Calculated properties

* NbV₂C (niobium vanadium carbide) (Cmcm): vdW-DF3-opt1 density of states N(E) averaged over approximately EF ± 0.2 eV 0.525 states/eV per atom
* CsNa₂O₆RbTi₂ (Amm2), uniaxially strained by +3.6% along [100]: PBEsol lowest zone-center optical phonon frequency (negative if imaginary) 37.99 cm-1, ⟨ε∞⟩ 3.562, n_avg (long-wavelength limit, mean over directions) 1.887
* MgFeGe (magnesium iron germanide) (Pnma): r²SCAN (ρλ)_max (worst transport axis) 51.4 ×10⁻¹⁶ Ω m²
* VHfTaSe₆ (vanadium hafnium tantalum selenide) (R3): r2SCAN+D3(BJ) density of states N(E) averaged over approximately EF ± 0.2 eV 0.354 states/eV per atom, spin polarization near EF 84.95 %, highest spin moment of any atom 1.855 μ_B
* EuSi2 on 3C-SiC(110): r2SCAN with HSE06 band edges (remark: this method failed its lab check) electron injection barrier 0.35 eV, hole injection barrier 1.87 eV
* Cl₂F₁₂KRb (R3̄): PBEsol (remark: doubtful) effective mass of electrons 3.92 m₀
* Ti3P-type Nb₃Si, calculated at 600 K: r²SCAN (remark: metallic, and in good metals electrons carry most of the heat; by PBEsol, their part is 6.6 W/(m K) at 300 K; the lattice part leaves out scattering by electrons, so may be too high) κph 5.2 W/m·K, κ_lat without phonon-isotope scattering 5.2 W/m·K, phonon thermal conductivity for a grain size of 100 nm 3.6 W/m·K, lattice contribution to the thermal diffusivity 2.2 mm²/s, volumetric heat capacity at constant volume 2.37 MJ/(m³ K), anharmonic linewidth/frequency (heat-capacity-weighted, %) 1.1
* Ti-Nb-Rh compound Ti₄Nb₄Rh (I4/mmm): r²SCAN (remark: elastically unstable) second-order elastic constant C11 231 GPa, second-order elastic constant C12 97.6 GPa, second-order elastic constant C13 123 GPa, second-order elastic constant C33 216 GPa, second-order elastic constant C44 15.8 GPa, second-order elastic constant C66 -12.4 GPa
* Sc₂MgO (scandium magnesium oxide) (P6₃/mmc), (101̄0) surface: r²SCAN work function φ 3.41 eV
* V₂FePtN (vanadium iron platinum nitride) (P4/mmm): r²SCAN second-order elastic constant C11 432 GPa, second-order elastic constant C12 120 GPa, second-order elastic constant C13 110 GPa, second-order elastic constant C33 348 GPa, second-order elastic constant C44 118 GPa, second-order elastic constant C66 115 GPa
* Ag₂HgSe₂SiTe₂ (C2): r2SCAN with spin–orbit coupling (remark: The undoped crystal's own electrons and holes change the coefficient by 10 μV/K or more up to 10¹⁸ per cm³ at 600 K and up to 10¹⁹ at 900 K, and the second set's often at heavier doping and lower temperature too. Those values, of which some even have their sign reversed, hang on the gap, and on giving electrons and holes the same relaxation time. r2SCAN usually makes a gap too narrow. HSE06 gives these bands a gap of 0.88 eV) Seebeck coefficient at zero doping and T = 300 K -465 μV K⁻¹, Seebeck coefficient at zero doping and T = 600 K -281 μV K⁻¹, Seebeck coefficient at zero doping and T = 900 K -218 μV K⁻¹
* Cl₄HMn (C2/c): r2SCAN+U+rVV10 shifted to the HSE06 gap refractive index nb at 589 nm 1.73, n(589 nm) at 20° from the a axis 1.88, 589 nm refractive index for polarization 25° off the c-axis 2.34
* ZrAlB4 (P6/mmm): r²SCAN formation energy per atom -0.48 eV/atom
* γ''-NbNi3 (I4/mmm): r²SCAN G 96.3 GPa, Young's modulus 254 GPa, Poisson ratio (ν) 0.32, crystal density 9.26 g cm⁻³, incompressibility K 230 GPa, universal anisotropy factor AU 0.48
* La-Ti-Pd-Sn compound La₂TiPd₃Sn₄ (P4̄m2): r²SCAN number of electrons in occupied 5d states per La atom 2.0, lanthanum 5d band centre (filled states only, Fermi level at zero) -2.18 eV, number of electrons in occupied 4f states per La atom 0.2, lanthanum 4f band centre (filled states only, Fermi level at zero) -1.46 eV, number of electrons in occupied 3d states per Ti atom 2.7, titanium 3d band centre (filled states only, Fermi level at zero) -1.22 eV
* AsBaBiO₆ (P312): r2SCAN with spin–orbit coupling valence-band spin splitting 4 meV, conduction-band spin splitting 0.00 meV
* BaCu₂As₂ (barium copper arsenide) (I4/mmm): r²SCAN absorption cross section per unit volume of a small sphere in water from 400 to 700 nm 19 μm²/μm³, absorption cross section per unit volume of a small sphere in water from 700 to 1350 nm 15 μm²/μm³
* AsCuK₂PRb₃ (R3m): r²SCAN effective mass of electrons 0.24 m₀
* YBiSe3 (P21/m): r2SCAN+rVV10 second-order elastic constant C46 5.7 GPa
* Zn₂PtO₄ (zinc platinum oxide) (Cmmm): OFR2 average volume per atom 11.4 Å^3/atom
* Pb (Fm3̄m): r²SCAN absorption cross section per unit volume of a small sphere in water from 400 to 700 nm 8.8 μm²/μm³, absorption cross section per unit volume of a small sphere in water from 700 to 1350 nm 3.9 μm²/μm³
* ZB AsGa, substitutional copper on the gallium site next to substitutional oxygen on the arsenic site (Cu_{Ga}–O_{As}): r²SCAN energy of the lowest-lying structure found with net charge -1 and pair distance 4.7 Å, referenced to the closest pair 0.65 eV
* Ba₂MgCu₃Sb₄ (barium magnesium copper antimonide) (P4̄m2): r²SCAN density of states N(E) averaged over approximately EF ± 0.4 eV 0.160 states/eV per atom
* V-Co-Al compound VCo₄Al₅ (P4/mmm): r²SCAN (remark: metallic, and in good metals electrons carry most of the heat) B/G 1.33, longitudinal sound velocity 7.32 km s⁻¹, transverse sound velocity 4.49 km s⁻¹, average speed of sound 4.96 km s⁻¹, Debye characteristic temperature 644 K, theoretical minimum κL 1.7 W/m·K